Computed values

Crystal	Space group	Functional	Remark	Result
Cs<sub>2</sub>TlMnCl<sub>6</sub>	Fm-3m	HSE12s	other calculations of this phase find no net moment	magnetic moment 4.0 μB per formula unit
tetragonal MoO<sub>2</sub>	-	DFT (r2SCAN)	doubtful: the cells may differ in a second way, such as a distortion that only some of them made, so their differences needn't come from the stated change	total spin moment 2.00 μB/formula unit
CdI2-type VI2	P-3m1	DD-r2SCANH	other calculations of this phase find no net moment	net moment per formula unit 3.0 μB
Sc17RuMo3O36	P1	DFT (r2SCAN)	the magnetic order is undecided	net moment per formula unit 3.00 μB
tetragonal DyPt4P3	P4/mmm	DFT (r2SCAN)	4f moments left out	total spin moment per formula unit 0.00 μB
HgZrTeO<sub>6</sub>	P312	DFT (r2SCAN)	-	magnetic moment 0.00 μB per formula unit
K<sub>2</sub>CoO<sub>2</sub>	P2<sub>1</sub>/c	DFT (r2SCAN)	-	magnetic moment 0.00 μB per formula unit
FePdP	Pnma	DFT (r2SCAN)	-	total spin moment per formula unit 0.00 μB
LaMgIrSi<sub>2</sub>	I4/mmm	DFT (PBE)	-	net magnetic moment 0.00 μB per formula unit
AlNbCl<sub>8</sub>	C2/c	r2SCAN+rVV10	-	net magnetic moment 0.00 μB/formula unit
defect chalcopyrite HgGa<sub>2</sub>S<sub>4</sub>	I-4	DFT (r2SCAN)	-	total spin moment 0.00 μB/formula unit
BaFeC<sub>2</sub>O<sub>6</sub>	R-3c	PBE+U	another spin order may be lower	net magnetic moment 4.0 μB/formula unit
CoPdNi<sub>2</sub>	R3m	DFT (PBEsol)	-	magnetic moment 3.34 μB/formula unit
La<sub>3</sub>UAs<sub>4</sub>	Pm-3m	DFT (r2SCAN)	another spin order may be lower	magnetic moment 2.87 μB per formula unit
CoGeAsO<sub>6</sub>	C2/c	r2SCAN+U	-	net moment 0.00 μB/formula unit
TiNbSbO<sub>6</sub>	P-1	r2SCAN+U	-	total magnetic moment 0.00 μB per formula unit
Ni<sub>3</sub>RhCu<sub>2</sub>	C2/c	DFT (r2SCAN)	-	magnetic moment 2.36 μB per formula unit
RbMoBr<sub>3</sub>Cl<sub>3</sub>	Cm	r2SCAN+U+rVV10	-	magnetic moment 1.00 μB per formula unit
Mn<sub>2</sub>PI	R-3m	DFT (PBE)	not the ground state	magnetic moment 5.35 μB/formula unit
Bi<sub>3</sub>AuSe<sub>2</sub>	Cmmm	r2SCAN+rVV10	-	magnetic moment 0.00 μB per formula unit
Hf<sub>3</sub>CuO	Cmcm	DFT (r2SCAN)	-	total spin moment per formula unit 0.00 μB
Ni<sub>9</sub>In<sub>2</sub>Sb	P-3m1	PBEsol+SOC	another spin order may be lower	total spin moment 0.66 μB per formula unit
LiAlO<sub>2</sub>	I4<sub>1</sub>/amd	DFT (r2SCAN)	-	total spin moment 0.00 μB/formula unit
U<sub>2</sub>CuAu<sub>3</sub>	Fmmm	DFT (r2SCAN)	-	magnetic moment 0.02 μB/formula unit